Simulation summary

Within DD-PBE0, monoclinic C<sub>4</sub>H<sub>4</sub>I<sub>2</sub>HgN<sub>2</sub> [C2/c] is found to have a calculated direct gap E<sub>g</sub>,dir of 3.587 eV.